| formula | symmetry | system | theory | (2+/+) double donor level above the valence band [eV] | (2+/+) double donor level below the conduction band [eV] | (+/0) donor level above the valence band [eV] | (+/0) donor level below the conduction band [eV] | (−/2−) double acceptor level above the valence band [eV] | (−/2−) double acceptor level below the conduction band [eV] |
|---|---|---|---|---|---|---|---|---|---|
| fergusonite LuNbO4 | C2/c | interstitial O | r²SCAN with HSE06 band edges | 0.49 | 4.74 | 0.90 | 4.33 | 2.75 | 2.48 |